Calculated properties

At the r2SCAN with HSE06 band edges level, the v_O defect in sodalite-type tetracalcium trialuminate (site 2a at 0 0 0) (remark: further charges may be stable) shows a luminescence band width at 300 K for capture of a hole by the defect with charge 0 of 0.53 eV.
At the DFT (r2SCAN) level, the (103) face of Sr2Cu2CoO2S2 (I4/mmm) (CoO termination above Sr, from the bulk band edges) shows a surface electron affinity χ of 2.55 eV.
According to r2SCAN+rVV10, BaCaPBr (R3m) has an energy above the convex hull of 31 meV per atom, a cohesion energy of 4.17 eV atom⁻¹ and a calculated density of 3.79 g/cm^3.
According to r2SCAN+rVV10, Na2SrNpTe4 (P2/m) has an electron DOS effective mass of 5.1 m₀, a Nc at 300 K of 2.9e+20 cm^-3, an E(next same-spin CB) − E(lowest CB) of 0.02 eV, a hole eff. mass of 1.0 m₀, a hole density-of-states effective mass of 1.8 m₀ and a valence band effective density of states Nv at 300 K of 5.9e+19 cm^-3.